First-principles data

Na3K2RbBr6 (C2/m) / r2SCAN+rVV10 / ΔE_hull: 21 meV per atom / atomization energy per atom: 3.12 eV/atom / volumetric mass density: 3.20 g/cm3
La3Pd2Ge4 (C2/m) / r²SCAN / interband contribution to ε2 at 0.5 eV: 40 / interband contribution to ε2 at 0.75 eV: 34 / interband contribution to ε2 at 1 eV: 28 / interband contribution to ε2 at 1.25 eV: 22 / interband contribution to ε2 at 1.5 eV: 18 / interband contribution to ε2 at 2 eV: 14
SnZnTl2O6 (Ibca) / r²SCAN / net magnetization: 0.00 μB per atom
BiPtPd6 (P4/mmm) / r²SCAN / palladium 4d density of states at the Fermi energy per eV per palladium atom: 0.89 / platinum 5d density of states at the Fermi energy per eV per platinum atom: 1.36 / bismuth 6s density of states at the Fermi energy per eV per bismuth atom: 0.12 / bismuth 6p density of states at the Fermi energy per eV per bismuth atom: 0.25
VZn2N3 (Cmc2_1), O on the N site, 8b site (0.15, 0.18, 0.39) / HSE (remark: further charges may be stable) / (0/+) defect level above the top of the valence band: 1.76 eV / (0/+) defect level below the bottom of the conduction band: 0.58 eV
Zn2SSe (P-4m2), under an applied pressure of 3 GPa / TM / V/N: 20.0 A^3/atom
WTl2OCl5 (I4mm) / r2SCAN+U+rVV10 / electric field gradient (EFG) Vzz at thallium nuclei: 5.18 ×10²¹ V/m² / EFG asymmetry (Tl): 0.13 / electric field gradient (EFG) Vzz at tungsten nuclei: -13.7 ×10²¹ V/m² / EFG asymmetry (W): 0.00 / electric field gradient (EFG) Vzz at oxygen nuclei: -5.82 ×10²¹ V/m² / EFG asymmetry (O): 0.00
ZnCdMg2Te4 (Pmm2) / r²SCAN / E_form: -0.80 eV/atom
clinopyroxene MgGeO3, (130) surface / r²SCAN / surface energy γ: 1.13 J/m²
Al4PtBaGe2 (R-3m) / r²SCAN / calculated Eg: 0.00 eV
PdTl2Br2Cl4 (I4/mmm) / PET-MAD-S 1.6 (machine-learned potential) / V/N: 27.5 A^3/atom
Ga7Pt3 (Im-3m), hole transport / HSE06 with spin–orbit coupling / Seebeck coefficient at 600 K and a carrier concentration of 1e+18 cm⁻³: -1 μV/K / Seebeck coefficient at 600 K and a carrier concentration of 1e+19 cm⁻³: -1 μV/K / Seebeck coefficient at 600 K and a carrier concentration of 1e+20 cm⁻³: -2 μV/K / Seebeck coefficient at 600 K and a carrier concentration of 1e+21 cm⁻³: -6 μV/K